Computed values

DFT-r2SCAN predicts that CrAl10 [Fd-3m] has a modulus of rigidity (G) of 48.3 GPa, an E-modulus of 123 GPa, a Poisson's ratio ν of 0.27, a D_calc of 2.94 g/cm^3, a B of 90.0 GPa and a universal anisotropy index A^U of 0.46.

DFT (LDA) gives InGa₂BAs₄ [R3m] a theoretical band gap E_g of 0.00 eV.